First-principles data

r2SCAN+rVV10 gives YPd3(110)/IrSi(010) a work of separation of 3.62 J/m², a shortest distance across of 2.33 Å and a contact potential of -0.499 eV. DFT (LDA) predicts that the Ni3CuAl3(11-20) surface (R3m) (4.0 Å thick film) (remark: doubtful: it includes the strain energy of another functional's geometry) has a surface energy of 2.02 J/m². DFT (r2SCAN) gives a neutral missing Sr atom (Va_Sr) in SrBi6V4O20 (P-1) (under strontium-rich conditions) a change of net moment of 0.0 μB. DFT (r2SCAN) predicts that Ba2LaAg2TaO8 (P4/mmm) has a quadrupole coupling size (Ta) of 4084 MHz and a highest NQR line (Ta) of 875 MHz. DFT (r2SCAN) gives LiReO4 (P-1) an elastic constant (C24) of 0.3 GPa, an elastic constant (C25) of -0.6 GPa, an elastic constant (C26) of 1.9 GPa, an elastic constant (C34) of 3.8 GPa, an elastic constant (C35) of -1.5 GPa and an elastic constant (C36) of 1.1 GPa. PET-OMat-S (machine-learned potential) gives Mn2InC2 (Cmmm) (remark: not the ground state) an energy of formation of 0.58 eV per atom. r2SCAN + spin-orbit coupling gives free carriers (electrons) in Ba2HfSe4 (I4/mmm) (remark: The undoped crystal's own electrons and holes change the coefficient by 10 μV/K or more up to 10¹⁸ per cm³ at 900 K, and the second set's often at heavier doping and lower temperature too. Those values hang on the gap, and on giving electrons and holes the same relaxation time. r2SCAN usually makes a gap too narrow. HSE06 gives these bands a gap of 1.12 eV) a Seebeck coefficient at 600 K (doping 1e+18 per cm³) of -491 μV/K, a Seebeck coefficient at 600 K (doping 1e+19 per cm³) of -294 μV/K and a Seebeck coefficient at 600 K (doping 1e+20 per cm³) of -104 μV/K. r2SCAN with HSE06 band edges gives a vanadium atom occupying a Sr lattice site in Ba4SrO5 (I4/m) (remark: further charges may be stable) a transition level above valence band (+3/+2) of 1.26 eV, a transition level below conduction band (+3/+2) of 2.23 eV, a transition level above valence band (+2/+1) of 3.32 eV and a transition level below conduction band (+2/+1) of 0.17 eV.